Computed values

According to DFT-r2SCAN, Ti5RhGa6 in Immm, No. 71 has an intraband plasma frequency of 2.96 eV, a Fermi velocity v_F (rms) of 2.74 ×10⁵ m/s, a bulk resistivity × electron mean free path of 16.5 ×10⁻¹⁶ Ω m², a plasma frequency along the direction where it is lowest of 2.71 eV, a maximum Drude plasma frequency of 3.32 eV and a best-axis ρλ of 13.1 ×10⁻¹⁶ Ω m².
At the DFT-r2SCAN level, Sr4RuO6 in R-3c, No. 167 shows an electron effective mass m_n* (density of states) of 13 m_e, a N_c at 300 K of 1.2e+21 per cm³, a separation between the lowest conduction band and the next one of the same spin of 0.00 eV, a m_h* of 2.6 m_e, a m_dh* of 2.4 m_e and an effective DOS N_v (T = 300 K) of 9.5e+19 per cm³.
At the r2SCAN+rVV10 shifted to the HSE06 gap level, Li3PaBr8 in R-3m, No. 166 shows a computed optical absorption onset relative to E_g of 0.05 eV, a direct-transition absorption onset at α = 10 × 10⁴ cm⁻¹ of 2.97 eV, an optical absorption coefficient for vertical transitions at a wavelength of 589 nm of 0.00 per μm and a photovoltaic efficiency limit of a 0.5 μm film from direct optical transitions of 9.0 %.
According to r2SCAN with spin–orbit coupling, NaSbF6 in Fm-3m has a SOC-induced split-off energy of the valence band of 0.033 eV, a valence-band spin splitting of 0.00 meV, a spin-splitting parameter α of the valence band of 0.00 eV Å, a conduction-electron spin splitting of 0.00 meV and a spin-splitting parameter α of the conduction band of 0.00 eV Å.
According to DFT-r2SCAN, Cs2TlBiO4 in I-4, No. 82 has a ΔH_f of -1.20 eV/atom.
At the r2SCAN+rVV10 level, Ba6Nb5S17 in P1, No. 1 shows a C45 of 0.4 GPa, a C46 of 4.9 GPa and a C56 of 5.3 GPa.
According to MACE-MPA-0 (machine-learned potential), SnZnS2 in R-3m, No. 166 has a Voigt–Reuss–Hill shear modulus of 12.60 GPa, a Hill-averaged Young's modulus of 35.63 GPa, an elastic constant C11 of 72.66 GPa, an elastic constant C12 of 65.03 GPa, an elastic constant C13 of 57.73 GPa and an elastic constant C33 of 125.2 GPa.
At the optB88-vdW level, KrF3 in P21/c shows a computed VBM–CBM gap of 2.75 eV.
At the r2SCAN+rVV10 level, the TiC(100)/NbSi2(10-10) interface shows a work of separation of 2.48 J/m^2, a smallest cross-interface atomic separation of 1.83 Å and an interfacial contact potential of 0.13 eV.
According to r2SCAN+rVV10 shifted to the HSE06 gap, orthorhombic tellurium(VI) fluoride has a direct-transition absorption onset at α = 1 × 10⁴ cm⁻¹ of 7.56 eV, a computed optical absorption onset relative to E_g of 0.40 eV, a direct-transition absorption onset at α = 10 × 10⁴ cm⁻¹ of 7.81 eV, an optical absorption coefficient for vertical transitions at a wavelength of 589 nm of 0.00 per μm and a photovoltaic efficiency limit of a 0.5 μm film from direct optical transitions of 0.0 %.
At the r2SCAN+rVV10 level, the Nb2Se(100)/BaAgSb(10-12) interface (remark: this method failed a lab check: work of separation) shows a work of separation of 1.20 J/m^2.
According to r2SCAN+U, CoInGaO4 in Imma, No. 74 has an average on-site force constant of Co of 176 N/m, an average on-site force constant of In of 309 N/m, an average on-site force constant of Ga of 300 N/m and an average on-site force constant of O of 205 N/m.